Calculated properties

| compound | space group | theory | result |
|---|---|---|---|
| ZnIrCaSi2 | No. 119 | DFT-r2SCAN | hull distance 90 meV/atom; atomisation energy per atom 4.61 eV atom⁻¹; electronic DOS g(E_F) 0.49 per eV per atom; bare linear specific-heat coefficient γ_b 5.70 mJ/(mol K²); calculated density 6.98 g cm⁻³; E_form (SOC) -0.600 eV atom⁻¹ |
| Rh5IrPt4 | P4/mmm | DFT-r2SCAN | hull distance 8 meV/atom; atomisation energy per atom 5.74 eV atom⁻¹; electronic DOS g(E_F) 1.33 per eV per atom; bare linear specific-heat coefficient γ_b 31.3 mJ/(mol K²); calculated density 17.12 g cm⁻³; E_form (SOC) -0.040 eV atom⁻¹ |
| Pu2TcAu | P4/mmm | DFT-r2SCAN | hull distance 39 meV/atom; atomisation energy per atom 4.34 eV atom⁻¹; electronic DOS g(E_F) 1.27 per eV per atom; bare linear specific-heat coefficient γ_b 11.96 mJ/(mol K²); calculated density 15.14 g cm⁻³; E_form (SOC) -0.300 eV atom⁻¹ |
| Li(O2)4 | R-3m | DFT-r2SCAN | hull distance 56 meV/atom; atomisation energy per atom 3.01 eV atom⁻¹; electronic DOS g(E_F) 0.03 per eV per atom; bare linear specific-heat coefficient γ_b 0.63 mJ/(mol K²); calculated density 2.05 g cm⁻³ |
| Mo2W | No. 69 | DFT-r2SCAN | hull distance 6 meV/atom; atomisation energy per atom 6.41 eV atom⁻¹; electronic DOS g(E_F) 0.48 per eV per atom; bare linear specific-heat coefficient γ_b 3.39 mJ/(mol K²); calculated density 13.21 g cm⁻³; E_form (SOC) 0.006 eV atom⁻¹ |
| Zn2Pd3Sc3 | No. 193 | DFT-r2SCAN | hull distance 77 meV/atom; atomisation energy per atom 4.12 eV atom⁻¹; electronic DOS g(E_F) 0.83 per eV per atom; bare linear specific-heat coefficient γ_b 15.68 mJ/(mol K²); calculated density 6.93 g cm⁻³ |
| Ba3CuZn3 | C2/m | DFT-r2SCAN | hull distance 47 meV/atom; atomisation energy per atom 2.19 eV atom⁻¹; electronic DOS g(E_F) 0.68 per eV per atom; bare linear specific-heat coefficient γ_b 11.20 mJ/(mol K²); calculated density 5.18 g cm⁻³ |
| SrPd3Se4 | Pm-3n | DFT-r2SCAN | hull distance 68 meV/atom; atomisation energy per atom 3.84 eV atom⁻¹; electronic DOS g(E_F) 0.06 per eV per atom; bare linear specific-heat coefficient γ_b 1.04 mJ/(mol K²); calculated density 6.79 g cm⁻³ |